Simulation summary

- CaIrInSn (space group C2/m): r²SCAN conventional cell volume 357.9 Å³, number of atoms in the cell 16
- Zr6C2N (space group P-3m1): r²SCAN conventional cell volume (Z = 4) 617.0 Å³